With r2SCAN+U, we obtain for the (011̄5) surface plane of B₆Ba₂MnO₁₂ (space group R3̄) (top layer O, then O, O and B) a height of occupied surface states above the valence-band maximum (VBM) of 0.67 eV, an energy of the lowest unoccupied surface state below the CBM of 0.24 eV and a mean tensile surface stress (τ11 + τ22)/2 of 0.4 N/m.
With r2SCAN meta-GGA, we obtain for the (001) surface plane of O₆WY₂ (space group P2₁2₁2₁) (top layer O, then O) a height of occupied surface states above the valence-band maximum (VBM) of 0.54 eV and a mean tensile surface stress (τ11 + τ22)/2 of 0.2 N/m.
With r2SCAN meta-GGA, we obtain for the (010) surface plane of P₂S₆Sr₂ (space group P2₁/c) (top layer S, then S) a height of occupied surface states above the valence-band maximum (VBM) of 0.25 eV and a mean tensile surface stress (τ11 + τ22)/2 of 0.0 N/m.
Calculations on the (112̄0) surface plane of CuGdO₂ (space group R3̄m) (top layer CuGdO2, then CuGdO2) with r2SCAN meta-GGA yield a height of occupied surface states above the valence-band maximum (VBM) of 0.42 eV, an energy of the lowest unoccupied surface state below the CBM of 0.21 eV and a mean tensile surface stress (τ11 + τ22)/2 of -0.3 N/m.
Calculations on the (001) surface plane of tetragonal ErLiO₂ (top layer O, then LiEr) with r2SCAN meta-GGA (remark: 4f levels left out) yield a height of occupied surface states above the valence-band maximum (VBM) of 0.43 eV, an energy of the lowest unoccupied surface state below the CBM of 1.32 eV and a mean tensile surface stress (τ11 + τ22)/2 of 0.7 N/m.
Calculations on the (100) surface plane of Ge₃Mg₂O₈ (space group C2/m) (top layer Mg, then 4 O) with r2SCAN meta-GGA yield a height of occupied surface states above the valence-band maximum (VBM) of 0.12 eV and a mean tensile surface stress (τ11 + τ22)/2 of -2.4 N/m.
With r2SCAN+rVV10, we obtain for the (101) surface of BaCdSbF (space group P4/nmm) (ending in Sb over CdF) a height of occupied surface states above the valence-band maximum (VBM) of 0.17 eV and a mean tensile surface stress (τ11 + τ22)/2 of 0.4 N/m.
Calculations on the (010) surface of RbHgSbSe3 (space group P21/c) (ending in Rb (out of RbSe) over half a plane of Hg, Se (out of RbSe) and 2 Se) with r2SCAN+rVV10 yield a height of occupied surface states above the valence-band maximum (VBM) of 0.12 eV and a mean tensile surface stress (τ11 + τ22)/2 of -0.5 N/m.
With r2SCAN meta-GGA, we obtain for the (100) surface plane of Ba₂CuO₈P₂ (space group C2/m) (top layer a half layer of Cu, then O) a height of occupied surface states above the valence-band maximum (VBM) of 0.33 eV and a mean tensile surface stress (τ11 + τ22)/2 of 0.2 N/m.
Calculations on the (001) surface plane of CeS₆Y₃ (space group P2₁/m) (top layer S, then YS) with r2SCAN meta-GGA yield a height of occupied surface states above the valence-band maximum (VBM) of 0.13 eV and a mean tensile surface stress (τ11 + τ22)/2 of 0.6 N/m.
With r2SCAN meta-GGA, we obtain for the (103) surface of Ba3Y2O6 (space group I4/mmm) (ending in Ba over 2 O) a height of occupied surface states above the valence-band maximum (VBM) of 0.23 eV, an energy of the lowest unoccupied surface state below the CBM of 0.77 eV and a mean tensile surface stress (τ11 + τ22)/2 of 0.1 N/m.
With r2SCAN meta-GGA, we obtain for the (010) surface of thortveitite-type Ca2As2O7 (space group C2/m) (ending in Ca over 2 O) a height of occupied surface states above the valence-band maximum (VBM) of 0.26 eV and a mean tensile surface stress (τ11 + τ22)/2 of 0.3 N/m.
Calculations on the (010) surface plane of BaP₁₀ (space group Cmc2₁) (top layer BaP, then 2 P) with r2SCAN meta-GGA yield a height of occupied surface states above the valence-band maximum (VBM) of 0.22 eV and a mean tensile surface stress (τ11 + τ22)/2 of 0.1 N/m.
Calculations on the (102̄) surface plane of C₄H₆CdClN₃O₃S (space group P1̄) (top layer H (out of O₂H), then 2 O (out of O₂H) and C) with r2SCAN+rVV10 yield a height of occupied surface states above the valence-band maximum (VBM) of 1.05 eV, an energy of the lowest unoccupied surface state below the CBM of 0.23 eV and a mean tensile surface stress (τ11 + τ22)/2 of 0.3 N/m.
With r2SCAN+rVV10, we obtain for the (010) surface plane of Ba₄OP₂ (space group Cmce) (top layer Ba, then P) a height of occupied surface states above the valence-band maximum (VBM) of 0.32 eV and a mean tensile surface stress (τ11 + τ22)/2 of 0.9 N/m.
Calculations on the (112) surface plane of MnO₈Sc₂Te (space group Cmmm) (top layer 4 O, then MnSc₂Te) with r2SCAN+U yield a height of occupied surface states above the valence-band maximum (VBM) of 0.49 eV and a mean tensile surface stress (τ11 + τ22)/2 of 1.1 N/m.
Calculations on the (100) surface plane of Ga₂Ge₂O₇ (space group P2₁/c) (top layer O, then Ga) with r2SCAN meta-GGA yield a height of occupied surface states above the valence-band maximum (VBM) of 0.29 eV and a mean tensile surface stress (τ11 + τ22)/2 of 1.5 N/m.
Calculations on the (010) surface of IrF4 (space group Fdd2) (ending in half a plane of F over half a plane of F and Ir) with r2SCAN meta-GGA yield a height of occupied surface states above the valence-band maximum (VBM) of 0.10 eV, an energy of the lowest unoccupied surface state below the CBM of 0.11 eV and a mean tensile surface stress (τ11 + τ22)/2 of 0.5 N/m.
Calculations on the (112̄0) surface plane of NASICON-type AgO₁₂P₃Ti₂ (top layer 4 O, then P and 2 P) with r2SCAN meta-GGA yield a height of occupied surface states above the valence-band maximum (VBM) of 0.64 eV and a mean tensile surface stress (τ11 + τ22)/2 of 0.5 N/m.
Calculations on the (100) surface plane of Al₂O₄Pb (space group Ama2) (top layer a half layer of PbO, then AlO) with r2SCAN meta-GGA yield a height of occupied surface states above the valence-band maximum (VBM) of 0.68 eV and a mean tensile surface stress (τ11 + τ22)/2 of -0.2 N/m.
Calculations on the (100) surface plane of C₂H₈Cl₂CuN₄ (space group C2/c) (top layer CuNCl, then N) with r2SCAN+rVV10 yield a height of occupied surface states above the valence-band maximum (VBM) of 0.14 eV, an energy of the lowest unoccupied surface state below the CBM of 0.22 eV and a mean tensile surface stress (τ11 + τ22)/2 of 0.1 N/m.
With r2SCAN meta-GGA, we obtain for the (112) surface plane of tetragonal double perovskite CdO₆Sr₂W (top layer 2 O, then O) a height of occupied surface states above the valence-band maximum (VBM) of 0.27 eV, an energy of the lowest unoccupied surface state below the CBM of 0.67 eV and a mean tensile surface stress (τ11 + τ22)/2 of 0.3 N/m.
With r2SCAN+U, we obtain for the (100) surface plane of CaMo₂O₄ (space group Fd3̄m) (top layer a half layer of Mo, then 2 O) a height of occupied surface states above the valence-band maximum (VBM) of 0.31 eV, an energy of the lowest unoccupied surface state below the CBM of 1.44 eV and a mean tensile surface stress (τ11 + τ22)/2 of 1.1 N/m.
Calculations on the (100) surface plane of AlGdO₃ perovskite (top layer 2 O, then Gd, Al₂O₂, Gd, 2 O, 2 O, Gd and Al₂O) with r2SCAN meta-GGA yield a height of occupied surface states above the valence-band maximum (VBM) of 0.49 eV, an energy of the lowest unoccupied surface state below the CBM of 0.41 eV and a mean tensile surface stress (τ11 + τ22)/2 of 1.8 N/m.
Calculations on the (100) surface plane of Cl₄CsGa (space group Pnma) (top layer Cl, then Cs) with r2SCAN+rVV10 yield a height of occupied surface states above the valence-band maximum (VBM) of 0.32 eV and a mean tensile surface stress (τ11 + τ22)/2 of 0.1 N/m.
Calculations on the (221) surface plane of B₃LaMgO₇ (space group Cmme) (top layer a half layer of O, then B) with r2SCAN meta-GGA yield a height of occupied surface states above the valence-band maximum (VBM) of 0.81 eV and a mean tensile surface stress (τ11 + τ22)/2 of 1.0 N/m.
With r2SCAN meta-GGA, we obtain for the (100) surface plane of Bi₂O₁₁Ti₄ (space group C2/c) (top layer a half layer of BiO, then a half layer of O, a half layer of O, a half layer of BiO and Ti) a height of occupied surface states above the valence-band maximum (VBM) of 0.10 eV and a mean tensile surface stress (τ11 + τ22)/2 of 0.7 N/m.
Calculations on the (112) surface plane of Hf₃O₁₂Y₄ (space group P1̄) (top layer O, then O and 4 O) with r2SCAN meta-GGA yield a height of occupied surface states above the valence-band maximum (VBM) of 0.33 eV, an energy of the lowest unoccupied surface state below the CBM of 0.18 eV and a mean tensile surface stress (τ11 + τ22)/2 of 3.0 N/m.
With r2SCAN meta-GGA, we obtain for the (010) surface plane of O₄SiZn₂ phase IV (top layer O, then Zn) a height of occupied surface states above the valence-band maximum (VBM) of 1.41 eV and a mean tensile surface stress (τ11 + τ22)/2 of 1.4 N/m.
Calculations on the (001) surface plane of BiCaFS₂ (space group P4/nmm) (top layer S, then Bi) with r2SCAN+rVV10 yield a height of occupied surface states above the valence-band maximum (VBM) of 0.10 eV and a mean tensile surface stress (τ11 + τ22)/2 of 0.2 N/m.
With r2SCAN meta-GGA, we obtain for the (110) surface plane of O₉Sr₃W₂ (space group C2/c) (top layer a half layer of O, then O, W, SrO, a half layer of O and SrO) a height of occupied surface states above the valence-band maximum (VBM) of 0.14 eV and a mean tensile surface stress (τ11 + τ22)/2 of 0.3 N/m.
With r2SCAN meta-GGA, we obtain for the (112̄2) surface plane of Al₁₂CaO₂₇Si₄ (space group P3̄) (top layer O (out of 3 O), then a half layer of O, 2 O (out of 3 O) and O) a height of occupied surface states above the valence-band maximum (VBM) of 1.26 eV, an energy of the lowest unoccupied surface state below the CBM of 1.14 eV and a mean tensile surface stress (τ11 + τ22)/2 of 1.8 N/m.